Computed values

compound  space group  method  result
Br6 Cs2 Pd1  P-3m1, #164  optB86b-vdW  volume of the conventional unit cell (9 atoms) 297.2 Å³
elpasolite Cs2KCrF6  -  r2SCAN+U  volume of the conventional unit cell 727.2 Å³; number of atoms in the cell 40; volume per atom 18.18 Å³
C32H20Br4N6NiS4  P-1, #2  r2SCAN+rVV10  volume of the conventional unit cell 826.1 Å³; number of formula units Z 1; volume per atom 12.33 Å³
Cd1 Cs2 Se2  Ibam, #72  MACE-MPA-0 (machine-learned potential)  volume of the conventional unit cell (20 atoms) 799.4 Å³; volume per atom 39.97 Å³
Li2 Na3 O4 V1  Pmn2_1, #31  PBE+U  volume of the conventional unit cell 249.0 Å³; number of atoms in the cell 20
Co4Ni  P63/mmc  DFT-r2SCAN  volume of the conventional unit cell 424.8 Å³; number of formula units Z 8
Al2 Bi1 Ga1 In3 P5  Cm, #8  PET-OMAD-S+D3(BJ) (machine-learned potential)  volume of the conventional unit cell 569.1 Å³; number of formula units Z 2
Al1 Zr1  P4/mmm, #123  DFT-PBEsol  volume of the conventional unit cell (Z = 1) 37.58 Å³; volume per atom 18.79 Å³
Cu2 Si4 Ti1 Zr1  P4mm, #99  DFT-r2SCAN  volume of the conventional unit cell 116.2 Å³; number of formula units Z 1
rock-salt InN  Fm-3m, #225  DFT-r2SCAN  volume of the conventional unit cell 100.9 Å³; number of atoms in the cell 8; volume per atom 12.61 Å³
Al2 C3 Mo5  R-3m, #166  SevenNet-l3i5 (machine-learned potential)  volume of the conventional unit cell (hexagonal axes, 30 atoms) 388.9 Å³
Eu4MgSe2Te3  R3m  MACE-MPA-0 (machine-learned potential)  volume of the conventional unit cell (hexagonal axes, Z = 3) 923.8 Å³